r2SCAN+rVV10 run on NiGe(001)/LaZn5(10-10) stack finished: work per unit area to separate the interface into two free surfaces = 2.63 J m⁻², minimum interfacial distance = 2.35 Å, contact potential difference Φ(NiGe) − Φ(LaZn5) = 1.46 eV
r2SCAN+rVV10 run on NdGaO3(110)/FeP2(010) stack finished: work per unit area to separate the interface into two free surfaces = 1.60 J m⁻², minimum interfacial distance = 1.58 Å, interface dipole (ID) = -1.32 eV
r2SCAN+rVV10 run on Fm-3m Ag(110) on C2/m Ga2O3(100) (remark: this method failed a lab check: work of separation) finished: work per unit area to separate the interface into two free surfaces = 0.799 J m⁻²
r2SCAN+rVV10 run on W2C(010)/Te2O5(001) stack (remark: this method failed a lab check: work of separation) finished: work per unit area to separate the interface into two free surfaces = 3.62 J m⁻²
r2SCAN+rVV10 run on NaCl(100)/Bi2MoO6(110) stack finished: work per unit area to separate the interface into two free surfaces = 0.419 J m⁻², minimum interfacial distance = 2.25 Å, interface dipole (ID) = -0.130 eV
r2SCAN+rVV10 run on MgWO4(010)/InSe(0001) [P63/mmc] stack finished: work per unit area to separate the interface into two free surfaces = 0.28 J m⁻², minimum interfacial distance = 3.17 Å, interface dipole (ID) = -0.04 eV
r2SCAN+rVV10 run on Ti3Al(10-10)/SrBi2O4(100) stack (remark: this method failed a lab check: work of separation) finished: work per unit area to separate the interface into two free surfaces = 1.33 J m⁻²
r2SCAN+rVV10 run on CaO(100)/Ca4As2O(001) stack finished: work per unit area to separate the interface into two free surfaces = 0.603 J m⁻², minimum interfacial distance = 2.40 Å, interface dipole (ID) = -1.23 eV
r2SCAN+rVV10 run on CaTiO3(001)/BaSiN2(010) stack finished: work per unit area to separate the interface into two free surfaces = 0.56 J m⁻², minimum interfacial distance = 2.75 Å, interface dipole (ID) = 1.58 eV
r2SCAN+rVV10 run on RbBr(100)/K3P(0001) stack finished: work per unit area to separate the interface into two free surfaces = 0.245 J m⁻², minimum interfacial distance = 3.16 Å, interface dipole (ID) = -0.110 eV
r2SCAN+rVV10 run on TiNiSn(110)/AlGaAs2(100) [zincblende (110)] stack finished: work per unit area to separate the interface into two free surfaces = 2.63 J m⁻², minimum interfacial distance = 2.33 Å, interface dipole (ID) = 0.274 eV
r2SCAN+rVV10 run on Amm2 BaTiO3(010) on F-43m BP(110) finished: work per unit area to separate the interface into two free surfaces = 1.57 J m⁻², minimum interfacial distance = 1.45 Å, interface dipole (ID) = -1.79 eV
r2SCAN+rVV10 run on DyH2(111)/SrZn2P2(0001) stack (remark: this method failed a lab check: work of separation) finished: work per unit area to separate the interface into two free surfaces = 1.03 J m⁻²
r2SCAN+rVV10 run on Pm-3m NbIr3(100) on P-4m2 AlInAs2(001) [zincblende (100)] (remark: this method failed a lab check: work of separation) finished: work per unit area to separate the interface into two free surfaces = 2.52 J m⁻²
r2SCAN+rVV10 run on film of Os(0001) on TiO2(101) (anatase type) (remark: this method failed a lab check: a work of adhesion's change between two substrates) finished: reversible work per unit area to separate the interface into two free surfaces = 1.20 J m⁻², work of adhesion (limited to the metal's work of cohesion) = 1.20 J m⁻², θ_c = 132 degrees
r2SCAN+rVV10 run on Ta2C(0001)/LiZn(111) stack finished: work per unit area to separate the interface into two free surfaces = 2.88 J m⁻², minimum interfacial distance = 2.70 Å, contact potential difference Φ(Ta2C) − Φ(LiZn) = 2.10 eV
r2SCAN+rVV10 run on F-43m AlP(110) on I41/a CaWO4(001) finished: work per unit area to separate the interface into two free surfaces = 0.991 J m⁻², minimum interfacial distance = 1.84 Å, interface dipole (ID) = 0.553 eV
r2SCAN+rVV10 run on F-43m GaP(110) on P21/m Bi2In4S9(100) finished: work per unit area to separate the interface into two free surfaces = 0.66 J m⁻², minimum interfacial distance = 2.30 Å, interface dipole (ID) = 0.36 eV
r2SCAN+rVV10 run on tetragonal GeO2(100)/ThOTe(001) stack finished: work per unit area to separate the interface into two free surfaces = 0.24 J m⁻², minimum interfacial distance = 3.27 Å, interface dipole (ID) = 0.43 eV
r2SCAN+rVV10 run on R-3 BiI3(01-12) on Cmc21 Si2N2O(110) finished: work per unit area to separate the interface into two free surfaces = 0.533 J m⁻², minimum interfacial distance = 2.20 Å, interface dipole (ID) = -0.478 eV
r2SCAN+rVV10 run on WN(0001)/PdGa(100) stack finished: work per unit area to separate the interface into two free surfaces = 3.89 J m⁻², minimum interfacial distance = 2.53 Å, contact potential difference Φ(WN) − Φ(PdGa) = 0.73 eV
r2SCAN+rVV10 run on film of CoAl(110) on Al2O3(11−20) (corundum type) (remark: this method failed a lab check: a work of adhesion's change between two substrates) finished: reversible work per unit area to separate the interface into two free surfaces = 1.29 J m⁻², work of adhesion (limited to the metal's work of cohesion) = 1.29 J m⁻², θ_c = 121 degrees
r2SCAN+rVV10 run on CuAu3(111)/LiGa(111) stack finished: work per unit area to separate the interface into two free surfaces = 1.79 J m⁻², minimum interfacial distance = 2.42 Å, contact potential difference Φ(CuAu3) − Φ(LiGa) = 1.97 eV
r2SCAN+rVV10 run on TiCoSb(110)/ThOS(001) stack finished: work per unit area to separate the interface into two free surfaces = 1.33 J m⁻², minimum interfacial distance = 2.21 Å
r2SCAN+rVV10 run on Nb5Si3(110)/Ag2F(01-11) stack finished: work per unit area to separate the interface into two free surfaces = 2.92 J m⁻², minimum interfacial distance = 1.99 Å, contact potential difference Φ(Nb5Si3) − Φ(Ag2F) = -0.67 eV
r2SCAN+rVV10 run on Pt(111)/Zr5Al3C(0001) stack finished: work per unit area to separate the interface into two free surfaces = 6.53 J m⁻², minimum interfacial distance = 1.98 Å, contact potential difference Φ(Pt) − Φ(Zr5Al3C) = 2.84 eV
r2SCAN+rVV10 run on Mg2Ge(111)/trigonal Pr2O3(0001) stack finished: work per unit area to separate the interface into two free surfaces = 1.03 J m⁻², minimum interfacial distance = 2.00 Å, interface dipole (ID) = 0.19 eV
r2SCAN+rVV10 run on I41/a CaZnF4(112) on P21/c NdCuS2(001) finished: work per unit area to separate the interface into two free surfaces = 1.10 J m⁻², minimum interfacial distance = 2.28 Å, interface dipole (ID) = -0.391 eV
r2SCAN+rVV10 run on ZnF2(110)/tetragonal GeO2(100) stack finished: work per unit area to separate the interface into two free surfaces = 1.28 J m⁻², minimum interfacial distance = 1.83 Å, interface dipole (ID) = -0.12 eV
r2SCAN+rVV10 run on PbSe(110)/CuNbO3(110) stack finished: work per unit area to separate the interface into two free surfaces = 0.66 J m⁻², minimum interfacial distance = 2.29 Å, interface dipole (ID) = -1.18 eV
r2SCAN+rVV10 run on ScB2(10-11)/Fe2O3(0001) stack (remark: this method failed a lab check: work of separation) finished: work per unit area to separate the interface into two free surfaces = 3.01 J m⁻²
r2SCAN+rVV10 run on CoSi2(111)/NiSi2(111) stack finished: work per unit area to separate the interface into two free surfaces = 3.47 J m⁻², minimum interfacial distance = 2.23 Å, contact potential difference Φ(CoSi2) − Φ(NiSi2) = 0.54 eV